{"formula": "tetragonal AlBeInP4Si", "sg": "I-4", "xc": "r2SCAN meta-GGA", "shear modulus G [GPa]": 55, "modulus of elasticity [GPa]": 137}
{"formula": "orthorhombic MnPt2Si", "sg": "Pmmm", "xc": "r2SCAN meta-GGA", "density ρ [g/cc]": 13.49, "decomposition energy ΔEd (compound minus competing phases) [meV atom⁻¹]": 204, "E_coh [eV atom⁻¹]": 5.34, "DOS at the Fermi level [per eV per atom]": 0.38}
{"formula": "CuMnBr4", "sg": "P2", "xc": "HSE06 hybrid DFT", "size of the largest magnetic moment inside any manganese atomic sphere [μB]": 4.51, "size of the largest magnetic moment inside any copper atomic sphere [μB]": 0.59}
{"formula": "monoclinic CrF8H2Na2", "sg": "C2/m", "xc": "r²SCAN+U", "C44 [GPa]": 17.4, "C55 [GPa]": 25.3, "C66 [GPa]": 19.1, "C15 [GPa]": -3.9, "C25 [GPa]": -3.9, "C35 [GPa]": -0.1}